Computed values

Within PET-OMat-S+D3(BJ) (machine-learned potential), tetragonal AuCd2AlS4 [No. 121] (remark: without LO-TO splitting) is found to have a highest-frequency Γ mode without LO–TO splitting of 427 1/cm.
Within r²SCAN, monoclinic BeSn2ZnTe4 [No. 12] is found to have a calculated density of 6.417 g/cm^3, a mean distance to the closest neighbouring atom of 2.821 Å, a unit cell dimension a of 14.21 Å, a unit cell dimension b of 4.225 Å, a length of lattice vector c of 7.203 Å and a β (conventional cell) of 100.2 degrees.
orthorhombic rhodium(IV) fluoride (RhF4) [No. 65] was studied in r²SCAN+rVV10, where its energy above the ground-state hull equals 63 meV/atom, its cohesion energy equals 3.48 eV/atom and its calculated density equals 4.84 g/cm^3.
Within r²SCAN, orthorhombic DyFe6Ga6 [No. 71] is found to have a G of 72.2 GPa, a Young's modulus (Y) of 182 GPa, a negative ratio of transverse to axial strain of 0.26, a calculated density of 8.25 g/cm^3, a bulk modulus of 127 GPa and a Ranganathan–Ostoja-Starzewski anisotropy index of 0.36.
trigonal BaLaGa2Ge2 [No. 164] was studied in r²SCAN, where its calculated density equals 6.050 g/cm^3, its mean distance to the closest neighbouring atom equals 2.775 Å, its unit cell dimension a equals 4.255 Å, its length of lattice vector c equals 9.819 Å and its mean bond length between the Ga site and its 3 nearest neighbours equals 2.524 Å.
Within r²SCAN+rVV10, orthorhombic C14H8N6O4Pb [No. 18] is found to have a distance between the nearest nitrogen and hydrogen atoms of 1.03 Å, a distance between the nearest carbon and hydrogen atoms of 1.08 Å, a distance between the nearest carbon and oxygen atoms of 1.25 Å, a distance between the nearest carbon and nitrogen atoms of 1.31 Å, a closest C–C contact distance of 1.38 Å and a distance between the nearest lead and oxygen atoms of 2.51 Å.
monoclinic Sc2FeCoGa4 [No. 6] was studied in r²SCAN, where its Bader volume averaged over Sc sites equals 11.4 Å³, its Bader volume averaged over Fe sites equals 15.7 Å³, its Bader volume averaged over Co sites equals 15.8 Å³ and its Bader volume averaged over Ga sites equals 17.9 Å³.
Within r²SCAN with HSE06 band edges, carbon on the oxygen site (CO) in periclase (magnesia) is found to have a (0/−) charge transition level above the VBM of 3.88 eV, a (0/−) charge transition level below the CBM of 2.66 eV, a (−/2−) charge transition level above the VBM of 5.12 eV and a (−/2−) charge transition level below the CBM of 1.42 eV.
Nitrogen on the sulfur site (NS) in tetragonal ordered Ge0.5Si0.5S2 [No. 82] was studied in r²SCAN with HSE06 band edges, where its (+/0) charge transition level above the VBM equals 0.31 eV, its (+/0) charge transition level below the CBM equals 3.27 eV, its (0/−) charge transition level above the VBM equals 1.19 eV and its (0/−) charge transition level below the CBM equals 2.39 eV.
tetragonal ordered CuIn0.5Ga0.5S2 [No. 121] was studied in r²SCAN+rVV10, where its bulk elastic modulus equals 84 GPa.
A carbon–magnesium defect pair (CN–MgSi) in β-trisilicon tetranitride was studied in PBE0 (remark: C_N–Mg_Si(+3) can rearrange into a lower defect; C_N–Mg_Si can rearrange into a lower defect), where its (3+/2+) charge transition level above the VBM equals 0.43 eV.
CaCoN [P4/mmm] was studied in r²SCAN, where its bulk elastic modulus equals 104 GPa.
rhombohedral AcSb5O12 [No. 166] was studied in r²SCAN, where its calculated slope of the minimum direct gap vs. ln(V/V0) equals -4.91 eV and its bulk modulus equals 85.1 GPa.
Within r²SCAN, tetragonal Ta2VRh [No. 123] is found to have an intrinsic resistivity at 300 K of 32.5 uOhm cm.
Within r²SCAN, monoclinic NbV6Mo3 [No. 11] is found to have a Nb 4d partial density of states at the Fermi level per eV per Nb atom of 0.76, a V 3d partial density of states at the Fermi level per eV per V atom of 1.02 and a Mo 4d partial density of states at the Fermi level per eV per Mo atom of 0.49.
Within PBEsol, tetragonal ZrV2Ru3 [No. 123] is found to have a softest optical mode frequency at q = 0 (negative if unstable) of 91.50 1/cm, a phonon resistivity ρph perpendicular to c at room temperature of 36.65 uOhm cm, a ρph(300 K) along c of 69.18 uOhm cm, an electron-phonon interaction constant lambda of 0.790 and a conduction-electron mean free path at room temperature of 3.353 nm.
triclinic Fe4Ni3 [No. 2] was studied in r²SCAN, where its G equals 62 GPa.
triclinic AsS2 [No. 2] was studied in r²SCAN with spin–orbit coupling, where its intrinsic Seebeck coefficient at 900 K equals 19 μV/K.
Rb2KMnCl6 [P21/c] was studied in r²SCAN+U+rVV10, where its local magnetic moment on Mn equals 3.77 μB.
Selenium on the cadmium site (SeCd) in cubic Cd3BeSe4 [No. 215] (at the defect's most favorable μ limit) was studied in r²SCAN+rVV10 with HSE06 band edges, where its ΔEf(q = +2) with the Fermi energy at the VBM equals 0.50 eV, its ΔEf(q = +1) with the Fermi energy at the VBM equals 0.72 eV, its ΔEf(q = 0) with the Fermi energy at the VBM equals 1.31 eV, its ΔEf(q = -1) with the Fermi energy at the VBM equals 3.08 eV and its ΔEf(q = -2) with the Fermi energy at the VBM equals 4.61 eV.
Within PBEsol, tetragonal Ta2Mo [No. 139] is found to have an average volume per atom of 16.7 A^3/atom.
Within r²SCAN, Ca3RhP2 [Pnma] is found to have a resistivity–mean free path product along the worst axis of 380 ×10⁻¹⁶ Ω m².
tetragonal Ca2InSbN [No. 123] was studied in r²SCAN, where its luminous transmittance T_lum for a 10 nm thin film equals 23 %, its spectral width of the hyperbolic regime equals 0.53 eV and its mean interband ε″ (800–2500 nm) equals 7.3.
Ir3In2Al [P4/mmm] was studied in r²SCAN+SOC, where its average volume per atom equals 15.7 A^3/atom.
tetragonal Cd2GeTe4 [No. 82] was studied in PBEsol, where its softest optical mode frequency at q = 0 (negative if unstable) equals 42.36 1/cm.
Within HSE06, tetragonal ordered AlAs0.5Sb0.5 [No. 115] (under biaxial strain of +1.2% in the (001) plane) is found to have a softest optical mode frequency at q = 0 (negative if unstable) of 87.35 1/cm.
Interstitial beryllium (Be_i) in tetragonal BeCN2 [No. 122] was studied in r²SCAN with HSE06 band edges, where its PL FWHM (300 K, hole capture, initial charge +1) equals 1.12 eV.
Within r²SCAN, TiFeNiGa [F-43m] is found to have a reflectance trough wavelength of 740 nm and a minimum reflectance of the dip of 48 %.
Within r²SCAN+U, orthorhombic Ba2U2O7 [No. 74] (evaluated at temperature T = 300 K) is found to have a lattice thermal conductivity (kL) of 1.6 W/(m K), a κ_lat without phonon-isotope scattering of 1.6 W/(m K), a lattice thermal conductivity at a grain size of 100 nm of 1.5 W/(m K), a phononic thermal diffusivity of 0.81 mm²/s, a CV/V of 2.03 MJ/(m³ K) and an anharmonic linewidth/frequency (heat-capacity-weighted, %) of 5.0.
SrBeI4 [Pnma] was studied in r²SCAN, where its heat of formation equals -1.27 eV/atom.
Y2ScAlO6 [P21/c] was studied in r²SCAN, where its electronic dielectric constant equals 4.12, its lattice contribution to the permittivity ε_latt equals 15.3, its refractive index equals 2.03, its birefringence δ equals 0.042, its normal-incidence reflectivity from ε∞ equals 0.116 and its electronic polarizability volume equals 13.6 Å³ per formula unit.
Within r²SCAN+rVV10, monoclinic BaAg2SnSe2S2 [No. 5] (evaluated at temperature T = 300 K) is found to have a frequency below which phonons contribute 50% of κL in 100 nm grains of 29 1/cm and a frequency below which phonons contribute 90% of κL in 100 nm grains of 115 1/cm.